DFT results

ZrIr$_3$Ga$_2$ intermetallic (P4/mmm), at 5 gigapascals
functional: HSE06
VRH Poisson's ratio: 0.315
polycrystalline longitudinal elastic wave velocity v$_l$: 5.205 km s⁻¹
shear sound speed (polycrystalline): 2.705 km s⁻¹
Debye temperature from elastic wave velocities: 368.3 K

La$_3$RuSn intermetallic (Pm$\bar{3}$m)
functional: PBEsol
VRH Poisson's ratio: 0.295
polycrystalline longitudinal elastic wave velocity v$_l$: 3.765 km s⁻¹
shear sound speed (polycrystalline): 2.031 km s⁻¹
Debye temperature from elastic wave velocities: 215.1 K